Calculated properties

Q: What does PBEsol give for Fe9Co2Mn [P4/mmm]?
A: The unit cell volume (Z = 1) is 130.4 Å³.

Q: What does GFN1-xTB (tight binding) give for Si₃GeSn₂ [No. 44]?
A: The volume of the conventional unit cell is 305.1 Å³, the number of atoms in the cell is 12 and the volume per atom is 25.43 Å³.

Q: What does r2SCAN give for LiCd2AlS4 [I-42m]?
A: The conventional cell volume is 360.8 Å³ and the number of atoms in the cell is 16.

Task: estimate the r2SCAN result for Ba₂Gd(CO₃)₂F₃ [No. 60].
Answer: unit cell volume 787.9 Å³ and number of formula units Z 4

Q: What does HSE06 give for AgCd₂GaSe₄ [No. 42]?
A: The unit-cell volume is 865.3 Å³ and the number of atoms in the cell is 32.

Task: estimate the r2SCAN result for MgRuPdSn [No. 216].
Answer: unit cell volume (16 atoms) 254.9 Å³ and volume per atom 15.93 Å³

Task: estimate the PBEsol result for BaAgBi [P63/mmc].
Answer: volume of the unit cell (Z = 2) 191.5 Å³ and volume per atom 31.92 Å³

Task: estimate the r2SCAN result for Fe₃ZnN [No. 166].
Answer: cell volume V (hexagonal axes, 15 atoms) 166.8 Å³